Crystal  Symmetry  Functional  Optical constant k of the film at 365 nm  n_film(365 nm)
orthorhombic TaCuSi  Pnma  r2SCAN, with independent particles  2.32  2.98